compound	space group	case	measured	functional	remark	result
P-3m1 CaI2(0001) on R-3m RbPrSe2(0001)	-	-	-	r²SCAN+rVV10 with HSE06 band edges	4f levels left out	valence band discontinuity ΔEv (positive if higher in CaI2) -3.72 eV; conduction band discontinuity ΔEc (positive if higher in CaI2) -1.95 eV
hexagonal Ti2BiAs	P63/mmc, hexagonal	-	-	r2SCAN	-	average volume of titanium atoms by Bader partitioning 11.3 Å^3; average volume of bismuth atoms by Bader partitioning 31.8 Å^3; average volume of arsenic atoms by Bader partitioning 25.2 Å^3
tetragonal cesium hydrogen sulfide	I4/m, tetragonal	n-type conduction	-	r²SCAN + SOC	-	thermopower at 900 K for a doping level of 1e+18 cm⁻³ -611 μV/K; thermopower at 900 K for a doping level of 1e+19 cm⁻³ -414 μV/K; thermopower at 900 K for a doping level of 1e+20 cm⁻³ -228 μV/K; thermopower at 900 K for a doping level of 1e+21 cm⁻³ -94 μV/K
α-ZnP2O6	C2/c	interstitial Li, in the growth that favours it most	-	r²SCAN with HSE06 band edges	further charges may be stable	formation energy (charge +1, Fermi level at VBM) -3.26 eV
hafnium lead carbide MAX phase	-	ε_biax = +0.75% in the (0001) plane	-	PBEsol	-	minimum optical phonon frequency ω_min at the Γ point (imaginary modes negative) 45.41 cm-1
tetragonal Ti5PdPt4	P4/mmm, tetragonal	-	-	r2SCAN	-	D(EF) 0.62 per eV per atom
tetragonal MnPdAl2	P4/mmm, tetragonal	-	-	PBEsol	-	DOS within ~0.4 eV of EF 0.491 states/eV per atom; degree of spin polarisation around EF -40.56 %; largest on-site spin moment 2.065 Bohr magnetons; magnetocrystalline anisotropy energy (positive for an easy axis) 0.123 meV/atom; magnetocrystalline anisotropy energy per unit volume (positive values favor an easy axis) 1.473 MJ/m³; orbital magnetic moment μL of the most magnetic species 0.025 Bohr magnetons
cubic LiScRhSb	F-43m, cubic	neutral antisite Rh on the Li sublattice (Rh_Li), 64 atoms per supercell, pure elements as reference	-	LDA	doubtful: it includes the strain energy of another functional's geometry	defect formation enthalpy ΔHf 1.19 eV
monoclinic ScFe2Pd8	C2/m, monoclinic	-	-	r2SCAN	-	magnetization 0.56 T; spin polarization at the Fermi level -46 %
open-framework elemental silicon (Si24)	Cmcm, orthorhombic	[010], [100] shear strain component = +3.38%	unstrained Si (Si24, Cmcm): band gap = 1.35 eV (quasi-direct)	SCC-DFTB (tight binding)	-	calculated Eg 1.51 eV
tetragonal Ga4PSb3	P-4m2, tetragonal	-	-	PET-OMat-S+D3(BJ) (machine-learned potential)	-	heat of formation -0.12 eV/atom
trigonal NaHgNpBr6	P312, trigonal	-	-	r²SCAN+U	-	mean energy of the filled bromine 4p states measured from the valence band edge -2.30 eV
orthorhombic SrLaAgTeS2	Cmcm, orthorhombic	-	-	r²SCAN+rVV10	-	avg. Bader charge (Ag) 0.07 e; avg. Bader charge (Sr) 1.54 e; avg. Bader charge (La) 1.85 e; avg. Bader charge (Te) -0.98 e; avg. Bader charge (S) -1.24 e
triclinic EuBi11O11(SO3)6F	P1, triclinic	-	-	r2SCAN	the magnetic order is undecided	magnetization M 0.14 μB per atom
monoclinic AgPbICl2	P21/m, monoclinic	-	-	r²SCAN shifted to the HSE06 gap + SOC	-	refractive index at 589 nm nearly normal to the ab plane 2.31; principal refractive index at 589 nm (7° from a) 2.42; refractive index n along [010] at λ = 589 nm 2.45
tetragonal CdY2Ag	P4/mmm, tetragonal	-	-	HSE06	without LO-TO splitting	highest phonon wavenumber at q = 0 (without LO–TO splitting) 150 cm-1